According to r2SCAN, yttrium scandium indium nitride (YScIn₂N₄) (C2/m) has an enthalpy of formation of -0.98 eV atom⁻¹.
According to r2SCAN, Hf3C2As (P63/mmc) has a theoretical VBM–CBM gap of 0.00 eV.
According to r2SCAN, Pt₃Sn₂ intermetallic (P6₃/mmc) has an enthalpy of formation of -0.41 eV atom⁻¹.
According to r2SCAN, the (010) surface of Ag16Ta15ReO48 (R-3) (remark: may be polar) has a surface energy of 1.16 J m-2.